tetragonal garnet calcium metagermanate, germanium interstitial (Ge_i) by r2SCAN with HSE06 band edges (remark: further charges may be stable) => transition level above valence band (+4/+2) 2.30 eV, transition level below conduction band (+4/+2) 2.28 eV, transition level above valence band (+2/0) 3.70 eV
monoclinic tin tantalum oxide SnTaO3 in No. 5, substitutional nitrogen on the oxygen site (NO), crystallographic site 4c, frac. coords. [0.14, 0.03, 0.33] by HSE => transition level above valence band (+1/0) 0.06 eV, transition level below conduction band (+1/0) 0.00 eV
orthorhombic diantimony trioxide in No. 56, substitutional aluminum on the antimony site (AlSb) by r2SCAN with HSE06 band edges (remark: further charges may be stable) => transition level above valence band (0/-2) 2.68 eV, transition level below conduction band (0/-2) 0.52 eV
monoclinic ordered ZrSe0.5S1.5 in No. 12, sulfur vacancy (VS), lattice site 4i, frac. coords [0.37, 0, 0.05] by DD-RSH-CAM (remark: further charges may be stable) => transition level above valence band (+2/+1) 1.45 eV, transition level below conduction band (+2/+1) 0.05 eV, transition level above valence band (+1/0) 1.49 eV, transition level below conduction band (+1/0) 0.01 eV